According to r2SCAN shifted to the HSE06 gap with spin–orbit coupling, AcClHI (R3m) has a lowest photon energy with direct absorption coefficient α$_{dir}$ ≥ 1 μm⁻¹ of 4.67 eV, a computed onset–gap separation (E$_{onset}$ − E$_{gap}$) of 0.08 eV, a lowest photon energy with direct absorption coefficient α$_{dir}$ ≥ 10 μm⁻¹ of 4.97 eV, a coefficient of direct absorption for 589 nm light of 0.00 per μm and a photovoltaic efficiency limit of a 0.5 μm film from direct optical transitions of 0.0 %. According to r2SCAN shifted to the HSE06 gap, F$_{6}$LiV (C2/m) has a lowest photon energy with direct absorption coefficient α$_{dir}$ ≥ 1 μm⁻¹ of 5.02 eV, a computed onset–gap separation (E$_{onset}$ − E$_{gap}$) of 0.13 eV, a lowest photon energy with direct absorption coefficient α$_{dir}$ ≥ 10 μm⁻¹ of 5.31 eV, a coefficient of direct absorption for 589 nm light of 0.00 per μm and a photovoltaic efficiency limit of a 0.5 μm film from direct optical transitions of 0.0 %. According to r2SCAN shifted to the HSE06 gap, N$_{2}$OZr$_{2}$ (P1) has a lowest photon energy with direct absorption coefficient α$_{dir}$ ≥ 1 μm⁻¹ of 3.25 eV, a computed onset–gap separation (E$_{onset}$ − E$_{gap}$) of 0.49 eV, a lowest photon energy with direct absorption coefficient α$_{dir}$ ≥ 10 μm⁻¹ of 3.88 eV, a coefficient of direct absorption for 589 nm light of 0.00 per μm and a photovoltaic efficiency limit of a 0.5 μm film from direct optical transitions of 2.8 %. According to r2SCAN+U shifted to the HSE06 gap, NaCrGe2O6 (C2/c) has a lowest photon energy with direct absorption coefficient α$_{dir}$ ≥ 1 μm⁻¹ of 4.70 eV, a computed onset–gap separation (E$_{onset}$ − E$_{gap}$) of 0.22 eV, a lowest photon energy with direct absorption coefficient α$_{dir}$ ≥ 10 μm⁻¹ of 6.32 eV, a coefficient of direct absorption for 589 nm light of 0.00 per μm and a photovoltaic efficiency limit of a 0.5 μm film from direct optical transitions of 0.0 %. According to r2SCAN+U shifted to the HSE06 gap, FeO$_{6}$ScTe (P4$_{2}$nm) has a lowest photon energy with direct absorption coefficient α$_{dir}$ ≥ 1 μm⁻¹ of 3.78 eV, a computed onset–gap separation (E$_{onset}$ − E$_{gap}$) of 0.51 eV, a lowest photon energy with direct absorption coefficient α$_{dir}$ ≥ 10 μm⁻¹ of 4.16 eV, a coefficient of direct absorption for 589 nm light of 0.00 per μm and a photovoltaic efficiency limit of a 0.5 μm film from direct optical transitions of 0.4 %. At the r2SCAN shifted to the HSE06 gap with spin–orbit coupling level, Cl$_{4}$CsLiPb (P2$_{1}$/m) shows a lowest photon energy with direct absorption coefficient α$_{dir}$ ≥ 1 μm⁻¹ of 4.40 eV, a computed onset–gap separation (E$_{onset}$ − E$_{gap}$) of 0.09 eV, a lowest photon energy with direct absorption coefficient α$_{dir}$ ≥ 10 μm⁻¹ of 4.40 eV, a coefficient of direct absorption for 589 nm light of 0.00 per μm and a photovoltaic efficiency limit of a 0.5 μm film from direct optical transitions of 0.0 %. According to r2SCAN+U shifted to the HSE06 gap, Mg2FeO3 (P-1) has a lowest photon energy with direct absorption coefficient α$_{dir}$ ≥ 1 μm⁻¹ of 3.81 eV, a computed onset–gap separation (E$_{onset}$ − E$_{gap}$) of 0.62 eV, a lowest photon energy with direct absorption coefficient α$_{dir}$ ≥ 10 μm⁻¹ of 3.87 eV, a coefficient of direct absorption for 589 nm light of 0.00 per μm and a photovoltaic efficiency limit of a 0.5 μm film from direct optical transitions of 0.4 %. At the r2SCAN shifted to the HSE06 gap level, K2TaF7 (P21/c) shows a lowest photon energy with direct absorption coefficient α$_{dir}$ ≥ 1 μm⁻¹ of 7.96 eV, a computed onset–gap separation (E$_{onset}$ − E$_{gap}$) of 0.00 eV, a lowest photon energy with direct absorption coefficient α$_{dir}$ ≥ 10 μm⁻¹ of 8.52 eV, a coefficient of direct absorption for 589 nm light of 0.00 per μm and a photovoltaic efficiency limit of a 0.5 μm film from direct optical transitions of 0.0 %. According to r2SCAN+rVV10 shifted to the HSE06 gap, CHKN2 (P212121) has a lowest photon energy with direct absorption coefficient α$_{dir}$ ≥ 1 μm⁻¹ of 6.22 eV, a computed onset–gap separation (E$_{onset}$ − E$_{gap}$) of 0.88 eV, a lowest photon energy with direct absorption coefficient α$_{dir}$ ≥ 10 μm⁻¹ of 6.68 eV, a coefficient of direct absorption for 589 nm light of 0.00 per μm and a photovoltaic efficiency limit of a 0.5 μm film from direct optical transitions of 0.0 %. According to r2SCAN+U+rVV10 shifted to the HSE06 gap, alpha-CoC$_{2}$O$_{4}$·2H$_{2}$O has a lowest photon energy with direct absorption coefficient α$_{dir}$ ≥ 1 μm⁻¹ of 4.16 eV, a computed onset–gap separation (E$_{onset}$ − E$_{gap}$) of 0.09 eV, a lowest photon energy with direct absorption coefficient α$_{dir}$ ≥ 10 μm⁻¹ of 5.83 eV, a coefficient of direct absorption for 589 nm light of 0.00 per μm and a photovoltaic efficiency limit of a 0.5 μm film from direct optical transitions of 0.0 %. According to r2SCAN+rVV10 shifted to the HSE06 gap, LaPS$_{4}$ (P2$_{1}$/c) has a lowest photon energy with direct absorption coefficient α$_{dir}$ ≥ 1 μm⁻¹ of 3.59 eV, a computed onset–gap separation (E$_{onset}$ − E$_{gap}$) of 0.45 eV, a lowest photon energy with direct absorption coefficient α$_{dir}$ ≥ 10 μm⁻¹ of 4.19 eV, a coefficient of direct absorption for 589 nm light of 0.00 per μm and a photovoltaic efficiency limit of a 0.5 μm film from direct optical transitions of 1.0 %. According to r2SCAN+rVV10 shifted to the HSE06 gap, AgCl$_{6}$HfK (P$\bar{3}$1c) has a lowest photon energy with direct absorption coefficient α$_{dir}$ ≥ 1 μm⁻¹ of 4.45 eV, a computed onset–gap separation (E$_{onset}$ − E$_{gap}$) of 0.00 eV, a lowest photon energy with direct absorption coefficient α$_{dir}$ ≥ 10 μm⁻¹ of 4.56 eV, a coefficient of direct absorption for 589 nm light of 0.00 per μm and a photovoltaic efficiency limit of a 0.5 μm film from direct optical transitions of 0.0 %. According to r2SCAN+rVV10 shifted to the HSE06 gap, Br$_{3}$Ce$_{2}$H$_{2}$I (P3m1) has a lowest photon energy with direct absorption coefficient α$_{dir}$ ≥ 1 μm⁻¹ of 4.25 eV, a computed onset–gap separation (E$_{onset}$ − E$_{gap}$) of 0.19 eV, a lowest photon energy with direct absorption coefficient α$_{dir}$ ≥ 10 μm⁻¹ of 6.65 eV, a coefficient of direct absorption for 589 nm light of 0.00 per μm and a photovoltaic efficiency limit of a 0.5 μm film from direct optical transitions of 0.0 %. At the r2SCAN+U shifted to the HSE06 gap level, AgCaCrF$_{6}$ (P$\bar{3}$1c) shows a lowest photon energy with direct absorption coefficient α$_{dir}$ ≥ 1 μm⁻¹ of 5.19 eV, a computed onset–gap separation (E$_{onset}$ − E$_{gap}$) of 0.18 eV, a lowest photon energy with direct absorption coefficient α$_{dir}$ ≥ 10 μm⁻¹ of 5.34 eV, a coefficient of direct absorption for 589 nm light of 0.00 per μm and a photovoltaic efficiency limit of a 0.5 μm film from direct optical transitions of 0.0 %. According to r2SCAN+rVV10 shifted to the HSE06 gap, C16H17N (P21) has a lowest photon energy with direct absorption coefficient α$_{dir}$ ≥ 1 μm⁻¹ of 5.04 eV, a computed onset–gap separation (E$_{onset}$ − E$_{gap}$) of 0.06 eV, a lowest photon energy with direct absorption coefficient α$_{dir}$ ≥ 10 μm⁻¹ of 5.27 eV, a coefficient of direct absorption for 589 nm light of 0.00 per μm and a photovoltaic efficiency limit of a 0.5 μm film from direct optical transitions of 0.0 %. At the r2SCAN+U shifted to the HSE06 gap level, F$_{6}$K$_{3}$Mn (P2$_{1}$/c) shows a lowest photon energy with direct absorption coefficient α$_{dir}$ ≥ 1 μm⁻¹ of 6.11 eV, a computed onset–gap separation (E$_{onset}$ − E$_{gap}$) of 2.53 eV, a lowest photon energy with direct absorption coefficient α$_{dir}$ ≥ 10 μm⁻¹ of 6.99 eV, a coefficient of direct absorption for 589 nm light of 0.00 per μm and a photovoltaic efficiency limit of a 0.5 μm film from direct optical transitions of 0.2 %.